| crystal | symmetry | theory | isochoric heat capacity (50 K) [J/(mol K)] | isochoric heat capacity (100 K) [J/(mol K)] | isochoric heat capacity (200 K) [J/(mol K)] | isochoric heat capacity (298 K) [J/(mol K)] | isochoric heat capacity (600 K) [J/(mol K)] | isochoric heat capacity (1000 K) [J/(mol K)] | observed |
|---|---|---|---|---|---|---|---|---|---|
| Fe₂ErB₂ | I4/mmm, #139 | r2SCAN | 16.0 | 44.0 | 82.5 | 101.0 | 118.0 | 122.0 | - |
| FeB-type TiSi | - | r2SCAN | 3.0 | 15.6 | 34.4 | 41.6 | 47.6 | 49.0 | heat capacity 45.4 J/(mol K) (298 K) |
| AgTmTe₂ | P3̄m1, #164 | r²SCAN+rVV10 | 59.6 | 86.0 | 96.0 | 98.0 | 99.2 | 99.6 | - |
| ordered CdSnAs₀.₅P₁.₅ | C2, #5 | r²SCAN+rVV10 | 32.8 | 58.0 | 83.2 | 91.6 | 97.6 | 98.8 | - |
| GaFeF₆ | R3̄, #148 | r²SCAN+U | 23.2 | 72.8 | 135.2 | 163.2 | 188.8 | 195.2 | - |
| InAlO3 | Pnma | r2SCAN | 9.5 | 29.0 | 67.0 | 90.0 | 114.0 | 120.5 | - |
| Ag₂Sr₂TeSeF₂ | P4mm, #99 | r2SCAN | 84.8 | 144.8 | 181.6 | 191.2 | 197.6 | 198.4 | - |
| Cu₃Te₂O₆Br₂ | C2/m, #12 | r²SCAN+rVV10 | 83 | 153 | 226 | 264 | 304 | 317 | - |
| NiCo4VS8 | R3m | r2SCAN | 32 | 126 | 251 | 298 | 335 | 344 | - |
| tetragonal InAgS₂ | - | r2SCAN | 37.6 | 61.6 | 85.2 | 92.4 | 98.0 | 99.2 | - |
| CoNb4S8 | P63/mmc | r2SCAN | 40 | 129 | 242 | 282 | 313 | 320 | - |
| triplite (Mn₂PO₄F) | - | r²SCAN+U | 25.6 | 68.0 | 117.6 | 144.0 | 178.4 | 191.2 | - |
| RbIn(SeO3)2 | Pnma | r2SCAN | 58 | 108 | 164 | 195 | 231 | 242 | - |
| Ca3GaAs3 | Pnma | r2SCAN | 51.8 | 116.2 | 156.1 | 165.9 | 172.2 | 173.6 | - |
| hexagonal Sb₂Te | - | r²SCAN+rVV10 | 42.9 | 63.3 | 71.7 | 73.2 | 74.4 | 74.7 | - |
| Ca₂SiS₄ | Pnma, #62 | r2SCAN | 33.6 | 83.3 | 133.7 | 152.6 | 168.7 | 172.2 | - |